Crystal, Symmetry, Functional, Result
Mg₃Zr₄, P6₃/m, EAM (force field), unit-cell volume 308.9 Å³; number of atoms in the cell 14; volume per atom 22.07 Å³
AgPt₇, R-3m, MACE-MPA-0 (machine-learned potential), "unit-cell volume (hexagonal axes, Z = 3) 381.5 Å³"
Ca₆Ni₂PdIn₃, Cmmm, r²SCAN, unit-cell volume 579.7 Å³; number of formula units Z 2
TiPt₂S₆, R-3, rev-vdW-DF2, unit-cell volume (hexagonal axes) 515.0 Å³; number of formula units Z 3
MgMo5Te8, F-43m, vdW-DF3-opt1, unit-cell volume (Z = 4) 1490 Å³
Ca2Zn7Cu5Ge4, Fmm2, r²SCAN, unit-cell volume 1142 Å³; number of atoms in the cell 72
Tl₂Sr(SeO₄)₂, R-3m, r²SCAN, "unit-cell volume (hexagonal axes, Z = 3) 638.0 Å³"
Bi2O2Se, I4/mmm, SevenNet-0 (machine-learned potential), unit-cell volume 190.8 Å³; number of formula units Z 2